{"compound": "Li2B4O7", "space_group": "I41cd", "system": "absolute temperature 300 K", "method": "DFT-r2SCAN", "median free path (heat carriers) [nm]": 22, "median speed (heat carriers) [km/s]": 3.9, "median lifetime (heat carriers) [ps]": 5.9}
{"compound": "LaYO3", "space_group": "P21/m", "system": "absolute temperature 600 K", "method": "DFT-r2SCAN", "median free path (heat carriers) [nm]": 25, "median speed (heat carriers) [km/s]": 2.9, "median lifetime (heat carriers) [ps]": 7.8}
{"compound": "CuCrZrS4", "space_group": "Cm", "system": "absolute temperature 300 K", "method": "DFT-r2SCAN", "median free path (heat carriers) [nm]": 57, "median speed (heat carriers) [km/s]": 2.8, "median lifetime (heat carriers) [ps]": 20}
{"compound": "ZrNI", "space_group": "R-3m", "system": "at 300 K", "method": "r²SCAN+rVV10", "median free path (heat carriers) [nm]": 71, "median speed (heat carriers) [km/s]": 2.6, "median lifetime (heat carriers) [ps]": 22}